With GGA-PBEsol, we obtain for InAlC [F-43m, no. 216] a unit-cell volume of 193.4 Å³ and a number of atoms in the cell of 12. Calculations on Cd2Hg4STe5 [P3m1] with r2SCAN+rVV10+SOC yield a volume of the conventional unit cell (Z = 1) of 394.0 Å³. With r²SCAN, we obtain for CsZnBiF6 [P312] a unit cell volume of 188.5 Å³ and a number of formula units Z of 1. Calculations on Sc3Ni [Cmcm, no. 63] with PET-OMat-S (machine-learned potential) yield a unit-cell volume of 329.4 Å³, a number of atoms in the cell of 16 and a volume per atom of 20.59 Å³. With GAM, we obtain for Ir8AgPtCu2 [Imm2] a unit cell volume of 347.7 Å³ and a number of atoms in the cell of 24. Calculations on fluorite-type lead difluoride with revPBE yield a cell volume V (12 atoms) of 224.0 Å³ and a volume per atom of 18.67 Å³. Calculations on ilmenite-type nickel titanium oxide with vdW-DF3-opt2 yield a unit cell volume (hexagonal axes, Z = 6) of 299.1 Å³. With GGA-PBEsol, we obtain for Zr3Ir2Si4 [C2/m] a volume of the conventional unit cell of 292.0 Å³ and a number of atoms in the cell of 18.